At the DFT (r2SCAN) level, CaGaAl (C2/m) shows a nearest neighbours (Ga–Al) of 2.64 Å and a nearest neighbours (Ca–Ga) of 3.09 Å. At the r2SCAN+rVV10 level, CeSb3S6 (P2_1/m) shows an electrons per atom (filled shells, Ce 5d) of 1.8, an electrons per atom (filled shells, Ce 4f) of 1.2, a band centre from the valence band top (filled shells, Ce 4f) of -0.38 eV, an electrons per atom (filled shells, Sb 5s) of 1.9, a band centre from the valence band top (filled shells, Sb 5s) of -9.27 eV and an electrons per atom (filled shells, Sb 5p) of 2.4. According to DFT (r2SCAN), magnesium zinc telluride (Mg2Zn3Te5) (Imm2) has a lowest optical phonon at the zone centre (negative if imaginary) of 40.88 cm⁻¹, a mean lattice thermal conductivity at 300 K of 10.25 W/(m K) and a mean lattice thermal conductivity at 300 K with a single isotope of each element of 10.59 W/(m K). According to r2SCAN+rVV10, amorphous Hf59Al18Zr18Ti5 oxide (remark: a learned potential made the glass) has a harmonic heat capacity (100 K) of 0.132 J/(g K), a harmonic heat capacity (150 K) of 0.202 J/(g K), a harmonic heat capacity (200 K) of 0.260 J/(g K), a harmonic heat capacity (250 K) of 0.304 J/(g K), a harmonic heat capacity (300 K) of 0.336 J/(g K) and a harmonic heat capacity (400 K) of 0.378 J/(g K). According to DFT (r2SCAN), manganese nickel antimonide (MnNi9Sb2) (P4/mmm) has a magnetisation of 0.49 T and a spin polarisation at Fermi level of 5 %. According to DFT (PBEsol), CaLiSeF (P4/nmm) (remark: without LO-TO splitting) has a top optical phonon of 453 cm-1. According to r2SCAN with spin–orbit coupling, the Fe-Pd-Cu compound FePd6Cu2 (C2/m) has a spin magnetisation of 0.46 T. According to DFT (r2SCAN), niobium nickel germanide (Nb4NiGe) (I422) (spin-orbit: if heavy) has a phonon-limited resistivity at 300 K along the best direction in r2SCAN, with any correction for spin-orbit coupling of 76.43 μΩ cm, a ratio of the highest to the lowest resistivity by direction in r2SCAN, with any correction for spin-orbit coupling of 1.32, a phonon-limited resistivity at 77 K by Ziman's formula in r2SCAN, with any correction for spin-orbit coupling of 13.78 μΩ cm, a rise of the phonon-limited resistivity with temperature at 300 K in r2SCAN, with any correction for spin-orbit coupling of 0.363 % per K, a Drude lifetime of the electrons at 300 K in r2SCAN, with any correction for spin-orbit coupling of 8.2 fs and a plasma energy in r2SCAN, with any correction for spin-orbit coupling of 2.56 eV. At the HSE12s level, CoAl2SO8 (Cmmm) (+1.6% biaxial strain in the (001) plane) shows a net moment of 0.08 μB/atom. According to DFT (r2SCAN), lithium iron arsenide (LiFeAs) (P4/nmm) has a states at the Fermi level per eV per atom of its element (Fe 3d) of 0.14, a states at the Fermi level per eV per atom of its element (As 4s) of 0.003 and a states at the Fermi level per eV per atom of its element (As 4p) of 0.051. According to DFT (r2SCAN), the Ce-Ni-Ga compound CeNiGa (P-62m) has a net moment of 0.00 μB/atom. At the LDA (VWN) level, TiIrGe (Pnma) shows a density of states within about 0.4 eV of the Fermi level of 0.692 states/eV per atom. At the r2SCAN+rVV10 level, indium aluminum tin fluoride (InAlSnF6) (Cm) shows an electron mass (at 8° from the normal to the ab plane) of 0.85 m_e, an electron mass (at 8° from a) of 1.5 m_e and an electron mass (along b) of 1.6 m_e. According to DFT (r2SCAN), the Sr-Ni-Cu compound Sr2Ni5Cu12 (R-3m) has an electrons per atom (filled shells, Ni 3d) of 9.0, a band centre from the Fermi level (filled shells, Ni 3d) of -1.61 eV, an electrons per atom (filled shells, Cu 3d) of 9.8 and a band centre from the Fermi level (filled shells, Cu 3d) of -2.99 eV. At the DFT (r2SCAN) level, a neutral O vacancy defect in titanium tin oxide (Ti3Sn2O10) (Cmm2) (4e (0, 0.19, 0.9), O-rich environment) shows a unrelaxed formation energy of 5.01 eV and a change of net moment of 0.0 μB. At the DFT (PBEsol) level, La4GeP (P4/mmm) (remark: without LO-TO splitting) shows a top optical phonon of 249 cm-1. At the vdW-DF3-opt2 level, a sheet of tantalum selenide (TaSe2) (bilayer, parallel stacking, Se above subsurface Se) shows a density of states within about 0.2 eV of the Fermi level of 0.577 states/eV per atom. According to DFT (r2SCAN), Ca2Ni4GaGe3 (P-4m2) has a bulk modulus of 106 GPa. According to DFT (r2SCAN), the Co-Ni-Sn compound CoNiSn4 (P4/mmm) has a states at Fermi level with spin-orbit coupling of 0.28 per eV per atom. According to DFT (r2SCAN), LiBa4CaSi8B4O28 (1 3 0) (Cm) (remark: perhaps lowered by a distortion) has a surface energy of 0.96 J/m2. According to DFT (r2SCAN), LaMgZn17 (R3m) has an interband ε2 (3 eV) of 13 and an interband ε2 (5 eV) of 4.1. According to DFT (r2SCAN), a neutral Ga vacancy in Sc7Ga2Te2 (Imm2) (Ga-rich) has a defect formation energy of 2.65 eV. At the DFT (r2SCAN) level, scandium platinum germanide (ScPtGe) (Pnma) shows a plasma energy of 4.0 eV, a root mean square Fermi speed of 0.54 ×10⁶ m/s, a states of both spins at Fermi level of 0.36 per eV per atom, an electron phonon coupling lambda of 0.46, a transport electron phonon coupling of 0.46 and a phonon energy below which half of the transport coupling lies of 14 meV. According to r2SCAN with HSE06's opening, the amorphous-SiO2/mostly crystalline HfO2 interface with an oxide layer of Ge and Zr in a 50:50 ratio (remark: a learned potential made the glass) has a calculated slab gap of 4.981 eV. At the DFT (r2SCAN) level, a pair made of a substitutional Pt dopant and C at an interstitial site in diamond cubic Si (remark: Pt_Si–C_i can rearrange into a lower defect; at or just beyond a band edge in HSE06) shows a transition level above valence band (-1/-2) of 0.75 eV. According to DFT (r2SCAN), the V-Mn-Fe compound V6Mn5Fe (Immm) has a density of 6.63 g/cm³. At the r2SCAN with HSE06 band edges level, crystalline W3TiN4 on top of a-HfSiO4, with 2 interfacial O atoms per nm² (remark: a learned potential made the glass; doubtful) shows a hole barrier of 4.339 eV. At the DFT (r2SCAN) level, the Ac-Ag-In compound Ac2AgIn3 (Cm) shows an energy of formation of -0.57 eV/atom. At the MACE-MPA-0 (machine-learned potential) level, AuPO4 (I-4) shows a bulk modulus of 51 GPa. According to r2SCAN+U, LiFe2CrV2O8 (P43212) has a volume of 10.3 Å³/atom. According to DFT (r2SCAN), Y4PdPS2 (P2/m) has an interband ε2 (0.5 eV) of 43, an interband ε2 (0.75 eV) of 32, an interband ε2 (1 eV) of 21, an interband ε2 (1.25 eV) of 12, an interband ε2 (1.5 eV) of 7.9 and an interband ε2 (2 eV) of 6.5. According to hybrid DFT (HSE06), francium gold protactinium telluride (FrAuPaTe3) (Cmcm) has a calculated least direct gap of 1.65 eV.